{"compound": "F-43m InSb(111)A on Pnma BaSi2O5(100)", "method": "r2SCAN+rVV10", "work of separation [J/m²]": 0.50, "shortest distance across [Å]": 2.31, "interface dipole [eV]": 2.04}